Calculated properties

r²SCAN gives Ba2Mg4Ge3Bi (space group P-4m2, no. 115) an average Ba Bader charge of 1.22 e, an average Mg Bader charge of 1.48 e, an average Ge Bader charge of -2.31 e and an average Bi Bader charge of -1.43 e.
r²SCAN gives Ni9Mg3C2P (space group P-3m1, no. 164) an average volume per atom of 11.8 Å³ per atom.
r²SCAN gives AlZn6 (space group P4/nbm, no. 125) a bare intraband plasma frequency ħω_p of 8.06 eV, a minimum principal-axis bare plasma energy ħω_p,min of 7.73 eV, a lowest bulk plasmon energy of 12.97 eV, a localised surface plasmon Q factor (−ε_1/ε_2) for 633 nm light of 1.9, a solar absorptance α_s (opaque) of 12 % and a visible transmittance T_vis at a film thickness of 10 nm of 10 %.
rev-vdW-DF2 gives Mo3TiS6Te2 (space group P3m1, no. 156) an average DOS within approximately ±0.4 eV of the Fermi level of 0.245 states/eV per atom.
r²SCAN gives Sn2Mg6Ge (space group P-3m1, no. 164) a Mg–Ge nearest-neighbor distance of 2.75 Å and a Mg–Sn nearest-neighbor distance of 2.88 Å.
r²SCAN predicts that Mn2Si (space group I4/mmm) has an average Mn Bader charge of 0.15 e and an average Si Bader charge of -0.31 e.
r²SCAN gives YCrOTe2 (space group C2/m) a Cr–O nearest-neighbor distance of 2.07 Å, an Y–O nearest-neighbor distance of 2.26 Å and a Cr–Te nearest-neighbor distance of 2.68 Å.
r²SCAN predicts that MoCa2N3 (space group P-1, no. 2) has a bulk modulus B_0 of 98 GPa.
r²SCAN gives In12AgMg3 (space group P4/mmm, no. 123) (remark: metallic, and in good metals electrons carry most of the heat) a longitudinal speed of sound of 2.88 km/s and a glass limit of κ_lat of 0.33 W m-1 K-1.
r²SCAN predicts that In4PtSc5 (space group P4/mmm, no. 123) has a volume-normalised absorption cross-section of a small spherical particle in water over 400–700 nm of 16 μm²/μm³ and a volume-normalised absorption cross-section of a small spherical particle in water over 700–1350 nm of 7.4 μm²/μm³.
r²SCAN predicts that Al2SiSe (space group I-42d, no. 122) has a density of 2.85 g/cm^3, a decomposition energy (negative if stable) of 71 meV per atom and a cohesive energy per atom of 3.96 eV atom⁻¹.
r2SCAN+SOC gives AlTlF4 (space group C2/c, no. 15) a valence-band spin splitting Δ_v of 0.00 meV, a spin-splitting coefficient α_VB of 0.00 eV Å, an energy separation of the spin-split conduction bands of 0.00 meV and a coefficient α of the linear-in-k spin splitting in the conduction band of 0.00 eV Å.
HSE gives alpha-EuB3O6 a computed band gap E_g of 2.84 eV.
GGA-PBEsol gives CdPb3S2Se2 (space group R3m, no. 160) ([11-20]–[1-100] shear strain: +2.4%) (remark: without LO-TO splitting) a highest-frequency Γ mode without LO–TO splitting of 229 cm-1.
r²SCAN gives Y3MgPd2CuAl2 (space group Amm2) a bare intraband plasma frequency ħω_p of 4.03 eV, a minimum principal-axis bare plasma energy ħω_p,min of 3.09 eV, a lowest bulk plasmon energy of 12.98 eV, a localised surface plasmon Q factor (−ε_1/ε_2) for 633 nm light of 0.14, a solar absorptance α_s (opaque) of 39 % and a visible transmittance T_vis at a film thickness of 10 nm of 27 %.
r²SCAN predicts that Al2CuPt2MnTi2 (space group P-4m2, no. 115) has a N(E_F) with SOC of 0.50 per eV per atom and an E_coh with spin-orbit coupling of 4.98 eV atom⁻¹.
r²SCAN predicts that a (011) slab of TiZr (space group Amm2, no. 38) (top layer Zr, then Ti) has an E_vac − E_F of 3.56 eV.
HSE predicts that Cs2Li2CoO4 (space group P-1) has a largest unsigned sphere-projected magnetic moment among cobalt sites of 3.04 Bohr magnetons and a largest unsigned sphere-projected magnetic moment among oxygen sites of 0.46 Bohr magnetons.
r²SCAN predicts that Nb3CSe3 (space group P2_1/m, no. 11) has a CIELAB lightness L* of 74, a CIE a* of -1, a b* (CIELAB color) of 11 and a chroma in the CIE L*a*b* colour space of 11.
HSE predicts that NbSc2LiO6 (space group R3, no. 146) (+4.5% biaxial strain in (0001), no Poisson relaxation) has a ⟨d_NN⟩ of 2.026 Å, a minimum first-shell coordination distance d_min of O of 1.918 Å and a largest O–ligand distance in the first coordination shell of 2.290 Å.
PBEsol+DMFT gives PrCoC2 (space group Cc) a largest screened d-shell local moment in the paramagnetic phase of 0.108 Bohr magnetons, a largest instantaneous d-shell magnetic moment of 1.415 Bohr magnetons and a mass enhancement m*/m of 1.218.
r2SCAN+SOC predicts that Ti4MnSe8 (space group F-43m, no. 216) has a spin contribution to the magnetization of 0.28 T.
r2SCAN+rVV10, from the Fermi surface gives Sn2SbAs3 (space group P-3m1, no. 164) an average unscreened plasma frequency of 8.30 eV.
r2SCAN shifted to the HSE06 gap predicts that Ce2NpHfN6 (space group P21/c) has a computed absorption threshold measured from the band-gap energy of 0.05 eV, a photon energy hν at the 10 per micron onset of direct absorption of 2.29 eV, a direct absorption coefficient at 589 nm of 1.3 per μm and an ideal solar cell efficiency for a 0.5 μm thick absorber with direct absorption only of 20.3 %.